DFT results

r2SCAN with HSE06 band edges gives Ag vacancy in AgCuHgSiSe4 in I-4 (in the growth that favours it most) a formation energy with Fermi level in mid gap of 0.42 eV.
r2SCAN with HSE06 band edges predicts that N on O's site in Ba2MgMoO6 in Fm-3m (in the growth that favours it most) (remark: further charges may be stable) has a formation energy with Fermi level in mid gap of 2.05 eV.
r2SCAN with HSE06 band edges gives Pr incorporated on the Lu sublattice in M'-type lutetium tantalate (at the defect's most favorable μ limit) a formation energy with Fermi level in mid gap of 0.27 eV.
r2SCAN+rVV10 with HSE06 band edges predicts that S on Mo's site in 2H-MoS2 in P63/mmc (in the growth that favours it most) has a formation energy with Fermi level in mid gap of 3.46 eV.